DFT results

formula; symmetry; system; experiment; method; result
rhombohedral CuIn2S3Cl; R-3m; -; -; DFT (r2SCAN); "average LTC at 300 K excluding isotope scattering, from r2SCAN Boltzmann transport calculations 3.13 W/mK; proportion of heat-carrying phonon scattering due to four-phonon interactions in an r2SCAN BTE calculation at 300 K 14 %"
monoclinic Hg2UO4; C2/m; -; -; hybrid DFT (HSE06); theoretical direct band gap 2.03 eV
rock-salt silicon carbide; Fm-3m; -; SiC (cubic, F-43m): smallest direct gap 6.0 eV (300 K); GFN1-xTB (tight binding); theoretical lowest direct band-gap energy E_dir 6.025 eV
CsIn3O5; Pmmm; -; -; DFT (r2SCAN); "ρ 6.47 g/cm3; cohesive energy (E_coh) 4.17 eV per atom"
hexagonal LaNi2Ga3; P6/mmm; -; -; DFT (r2SCAN); total magnetic moment per atom 0.00 Bohr magnetons per atom
cubic TaWMo2; F-43m; -; -; DFT-PBE; lowest optical phonon frequency at Γ (imaginary shown as negative) 181.6 1/cm
tetragonal CaBi3; I4/mmm; -; -; DFT (r2SCAN); average volume per atom 30.9 Å^3/atom
LaMg2; Fd-3m; on the lattice of LaAl2; -; DFT-PBEsol; "average nearest-neighbour interatomic distance 3.013 Å; ⟨d⟩ from the Mg site to its 6 NNs 2.849 Å"